| Formula | Space group | Case | Functional | Remark | Result | experiment |
|---|---|---|---|---|---|---|
| KYbC2O6 | C2/c, no. 15 | - | r²SCAN shifted to the HSE06 gap | - | photon energy at which the direct absorption coefficient reaches 1 μm⁻¹ 4.09 eV; calculated offset of the absorption onset above the band gap 0.01 eV; photon energy at which the direct absorption coefficient reaches 10 μm⁻¹ 4.17 eV; α_direct at λ = 589 nm 0.00 per μm; ideal solar cell efficiency for a 0.5 μm thick absorber with direct absorption only 0.0 % | - |
| Au3La | Fm-3m, no. 225 | - | r²SCAN | - | La 5d orbital occupancy per atom 2.3; band center ε_5d − EF of occupied La states -3.37 eV; La 4f orbital occupancy per atom 0.2; band center ε_4f − EF of occupied La states -2.93 eV; Au 5d orbital occupancy per atom 9.7; band center ε_5d − EF of occupied Au states -4.44 eV | - |
| C16H15N3 | P-1, no. 2 | - | r²SCAN+rVV10 | - | modulus of elasticity in shear 4.1 GPa; Young's modulus E 11.1 GPa; transverse contraction ratio 0.34; calculated density 1.39 g/cm³; bulk modulus under hydrostatic loading 11.0 GPa; universal anisotropy factor AU 4.9 | - |
| FeZnCu4Ge2S8 | Amm2, no. 38 | - | r²SCAN | - | specific heat at constant volume at 298 K 0.462 J/g·K | - |
| TiHf2N2 | C2/m, no. 12 | - | r²SCAN | - | density of states within about 0.4 eV of the Fermi energy 0.453 states/eV per atom; highest zone-center phonon frequency of the computed cell 541.5 cm^-1 | - |
| NdNaP4O12 | P21/c, no. 14 | - | r²SCAN | 4f levels left out | hull distance 0.0 meV/atom; calculated density 3.40 g/cm³ | density 3.43 g/cm³ (monoclinic, from lattice constants) |
| Ni4Ti3Sb4 | I-42m, no. 121 | - | r²SCAN | - | B/G 1.82; longitudinal wave velocity 5.51 km/s; transverse sound velocity 3.10 km/s; average acoustic velocity 3.45 km/s; Debye temperature TD 390 K; minimum lattice thermal conductivity κ_min 0.94 W/m·K | - |
| SbAsSe3 | C2/m, no. 12 | - | r²SCAN+D3(BJ) | - | calculated density 5.537 g/cm³; mean nearest-neighbour (NN) spacing 2.584 Å; lattice constant a 13.70 Å; lattice constant b 3.869 Å; length of lattice vector c 9.894 Å; conventional-cell β 97.30 deg | - |
| In7Pt2Pu | I4/mmm, no. 139 | - | r²SCAN | - | density of states at the Fermi energy 0.65 per eV per atom | - |
| CrGaTe3 | Pnma, no. 62 | - | r²SCAN+rVV10 | - | average volume per atom 30 Å³ per atom | - |
| Ga5P2As2Sb | C2, no. 5 | - | HSE | - | calculated direct gap Eg,dir 1.740 eV; hole conductivity effective mass (directional harmonic mean) 0.206 m0 | - |
| SnNiCoZr(110) surface | F-43m, no. 216 | 4.4 Å thick layer | HSE | - | calculated E_gap 0.0 eV | - |
| Co3Mn(0001) surface | R-3m, no. 166 | 3.9 Å thick layer | HSE | doubtful: it includes the strain energy of another functional's geometry | surface formation energy 1.3 J/m2 | - |
| Ti2Ni | Fd-3m | Nb substituting for Ti (6-fold site), 1 in 16 | PET-OMat-S (machine-learned potential) | - | ΔE_sub 0.6 eV | - |
| Mo2TaTe6 | C2/m, no. 12 | - | r²SCAN+rVV10 | - | ρλ product along the least favorable axis 265 ×10⁻¹⁶ Ω m² | - |
| Zn2V3TiC2 | P3m1, no. 156 | - | r²SCAN | - | compression modulus 161 GPa | - |